Simulation summary

Within r2SCAN meta-GGA, AgGeNa$_3$ (Cmcm, No. 63) is found to have a reflectance (450 nm) of 53 %, a reflectance (550 nm) of 49 %, a reflectance (633 nm) of 53 % and a reflectance (650 nm) of 53 %.
MgTi2O4 (Fd-3m) was studied in PBEsol+DMFT, where its largest lasting moment of a d shell in the paramagnet equals 0.395 μB, its largest instantaneous moment of a d shell equals 1.347 μB and its mass enhancement of the quasiparticles equals 1.729.